{"formula": "CuAsS2", "sg": "R-3", "xc": "hybrid DFT (HSE06)", "calculated least direct gap [eV]": 2.02, "calculated band gap with spin-orbit coupling [eV]": 1.77}